Computed values

At the r2SCAN+rVV10 level, zinc-blende AlN shows a theoretical electronic band gap of 3.90 eV. Measurements on AlN (F-43m) find a band gap of 5.34 eV (zinc blende, indirect). At the r2SCAN level, Cu substituting for Sn in cubic BaSnO3 (Pm-3m) (1 in 7) shows a net spin magnetic moment per cell of 1 μ_B and a largest single-site spin moment (m_max) of 0.714 μ_B. At the r2SCAN+U level, Mg2Mn3O8 (C2/m) shows an antiferromagnetic ordering temperature of 28 K, a mean-field critical temperature of 77 K, a Weiss temperature θW of 51 K, a width of the magnon spectrum of 21 meV and a fastest spin-wave speed of 1.3 km s⁻¹. At the r2SCAN level, CsSc(SO₄)₂ (P3̄m1, No. 164) shows an average net Bader charge per Cs atom of 0.93 e, an average net Bader charge per Sc atom of 2.25 e, an average net Bader charge per S atom of 4.14 e and an average net Bader charge per O atom of -1.43 e. According to MACE-MPA-0 (machine-learned potential), Y3PS2 (C2/m) (C2/m order) has a heat of formation of -1.94 eV per atom. According to r2SCAN, CaBe(PO4)F (P21/c) (at 600 K) has a median MFP of heat-carrying phonons of 6.8 nm, a v_median of heat-carrying phonons of 3.6 km s⁻¹ and a κ-weighted median phonon relaxation time of 1.8 ps. At the r2SCAN level, TiFeCoZn (Pmmm, No. 47) shows a Fe–Zn nearest-neighbor distance of 2.53 angstrom and a Ti–Co nearest-neighbor distance of 2.53 angstrom. According to r2SCAN+rVV10 with HSE06 band edges, the Al_Si defect in CaAg₂SiSe₄ (I222, No. 23) (optimal growth conditions for forming the defect) (remark: Its formation energy is below zero at every Fermi level, so either the crystal takes up this defect in bulk, or a competing phase that would limit it isn't listed) has a formation energy at the VBM for charge state 0 of -0.35 eV and a formation energy at the VBM for charge state -1 of -0.33 eV. At the r2SCAN+U+rVV10 level, RbCdFe₂Br₈ (C2/m, No. 12) shows a cadmium 4d density of states at the Fermi energy per eV per cadmium atom of 0.008, an iron 3d density of states at the Fermi energy per eV per iron atom of 2.01 and a bromine 4p density of states at the Fermi energy per eV per bromine atom of 0.19. According to r2SCAN, MgNi₂Zn₂ (P4/mbm, No. 127) has a Ni–Zn nearest-neighbor distance of 2.42 angstrom and a shortest Mg–Mg distance of 2.72 angstrom. According to r2SCAN+U, Cs₂CeBr₅ (Pnma, No. 62) has an average Bader volume of Cs of 39.3 Å³, an average Bader volume of Ce of 21.3 Å³ and an average Bader volume of Br of 42.0 Å³. According to r2SCAN + SOC, conduction electrons in BaAu₂F₁₂ (P4̄m2, No. 115) has a 900 K Seebeck coefficient when doped to 1e+18 carriers per cubic centimeter of -773 μV/K, a 900 K Seebeck coefficient when doped to 1e+19 carriers per cubic centimeter of -575 μV/K, a 900 K Seebeck coefficient when doped to 1e+20 carriers per cubic centimeter of -377 μV/K and a 900 K Seebeck coefficient when doped to 1e+21 carriers per cubic centimeter of -181 μV/K. At the r2SCAN+U level, Ba₂CuTi₂F₁₄ (C2/c, No. 15) shows a principal component of the electric field gradient at the barium site of -6.35 ×10²¹ V/m², an asymmetry parameter η of the Ba EFG tensor of 0.60, an absolute value of the nuclear quadrupole coupling constant of barium of 36.2 MHz, a Ba NQR frequency ν_NQR (highest line) of 19.2 MHz, a principal component of the electric field gradient at the copper site of 16.7 ×10²¹ V/m² and an asymmetry parameter η of the Cu EFG tensor of 0.79. According to r2SCAN, the (010) surface of Y3GaS6 (Cmc21) (ending in 2 S over S) has a position of filled surface states above the valence band edge of 1.12 eV and a direction-averaged surface stress (tensile positive) of -0.7 N/m. At the r2SCAN level, TiNbCAs (P6₃mc, No. 186) shows an average net Bader charge per Ti atom of 1.59 e, an average net Bader charge per Nb atom of 1.51 e, an average net Bader charge per C atom of -1.94 e and an average net Bader charge per As atom of -1.16 e. At the r2SCAN level, ordered Hf₀.₅Zr₀.₅Ge (Pmc2₁, No. 26) shows an ε2 at 0.5 eV excluding the intraband (Drude) term of 73, an ε2 at 0.75 eV excluding the intraband (Drude) term of 56, an ε2 at 1 eV excluding the intraband (Drude) term of 36, an ε2 at 1.25 eV excluding the intraband (Drude) term of 32, an ε2 at 1.5 eV excluding the intraband (Drude) term of 25 and an ε2 at 2 eV excluding the intraband (Drude) term of 19. At the r2SCAN + SOC level, LaP₅ (P2₁/m, No. 11) (remark: The undoped crystal's own electrons and holes change the coefficient by 10 μV/K or more up to 10¹⁸ per cm³ at 300 K, up to 10¹⁹ at 600 K and up to 10²⁰ at 900 K, and the second set's often at heavier doping and lower temperature too. Those values, of which some even have their sign reversed, hang on the gap, and on giving electrons and holes the same relaxation time. r2SCAN usually makes a gap too narrow. HSE06 gives these bands a gap of 0.61 eV) shows a S_undoped(300 K) with DOS scattering of 150 μV/K, a S_undoped(600 K) with DOS scattering of -16 μV/K and a S_undoped(900 K) with DOS scattering of -41 μV/K. According to r2SCAN+rVV10, As₂Se₃ (C2/m, No. 12) has an elastic constant C44 of 38.4 GPa, an elastic constant C55 of 17.7 GPa, an elastic constant C66 of 11.1 GPa, an elastic constant C15 of -4.9 GPa, an elastic constant C25 of 6.0 GPa and an elastic constant C35 of -5.9 GPa. At the r2SCAN level, Bi2(SO4)3 (C2/c) shows a ΔE_hull of 24 meV/atom, a cohesive energy of 4.24 eV per atom, a calculated density of 4.56 g/cm^3 and a formation energy per atom including spin-orbit coupling of -1.375 eV per atom. Experiment gives Bi2(SO4)3 (phase not stated) a density of 5.08 g/cm³ and a formation enthalpy of -607.1 kcal/mol, or -1.549 eV/atom (298 K). According to strained cells' stresses (r2SCAN), ZnHfN₂ (P3m1, No. 156) has a P-wave modulus (AMSET input) of 325 GPa. At the r2SCAN level, monoclinic AlNbO4 (C2/m) shows an electron polaron coupling constant α of 3.17, an electron polaron binding energy of 302 meV, an effective mass of the electron polaron of 4.8 m_0, a hole–LO-phonon Fröhlich coupling αh of 5.37 and a mean polar LO phonon energy of 91 meV. According to r2SCAN, a (101̄0) slab of ScFeGe (P6̄2m, No. 189) has a workfunction of 3.13 eV. According to r2SCAN+rVV10 with HSE06 band edges, the Sb_Sn defect in stannite Cu₂HgSnTe₄ (optimal growth conditions for forming the defect) has a formation energy at the VBM for charge state +1 of 0.45 eV, a formation energy at the VBM for charge state 0 of 0.75 eV and a formation energy at the VBM for charge state -1 of 1.38 eV. At the r2SCAN+rVV10 level, PdCrSe₃ (P2/m, No. 10) shows a net spin moment of 0.60 μ_B/atom. At the r2SCAN+U level, LiAc₂CoO₆ (I4/mmm, No. 139) shows a principal component of the electric field gradient at the lithium site of 0.02 ×10²¹ V/m², an asymmetry parameter η of the Li EFG tensor of 0.18, an absolute value of the nuclear quadrupole coupling constant of lithium of 0.020 MHz, a Li NQR frequency ν_NQR (highest line) of 0.010 MHz, a principal component of the electric field gradient at the cobalt site of 16.6 ×10²¹ V/m² and an asymmetry parameter η of the Co EFG tensor of 0.26. At the r2SCAN level, MgRh2Ga (P4/mmm) shows a density of electronic states at εF of 0.29 per eV per atom. According to HSE06, Y₂RuTe (R3̄m, No. 166) has a theoretical electronic band gap of 0.00 eV. At the r2SCAN level, BaSrLa2 (P4mm) shows a heat of formation of 0.07 eV per atom. According to r2SCAN+rVV10 shifted to the HSE06 gap, C₁₄H₂₂Cd₂N₆O₁₂ (P1̄, No. 2) has an index of refraction at 589 nm for light polarized 43° from the c-axis of 1.61, a n (λ = 589 nm, E at 38° to b) of 1.66 and a RI at 589 nm (vibration direction 22° from a) of 1.77. According to r2SCAN+rVV10, SiS₂ (P2₁/c, No. 14) has a Si 3p electron count per atom (filled states) of 2.2, a S 3p electron count per atom (filled states) of 4.6 and a band center ε_3p − E_VBM of occupied S states of -2.37 eV. According to r2SCAN, ScZr (Pnma, No. 62) has a Sc 3d electron count per atom (filled states) of 1.8, a normalized first moment of the occupied Sc 3d projected density of states about EF of -1.01 eV, a Zr 4d electron count per atom (filled states) of 3.2 and a normalized first moment of the occupied Zr 4d projected density of states about EF of -1.06 eV. At the HSE06 level, Mg₂IrPtCu₄ (I4/mmm, No. 139) shows a D(E) averaged from about 0.2 eV below to about 0.2 eV above EF of 0.210 states/eV per atom.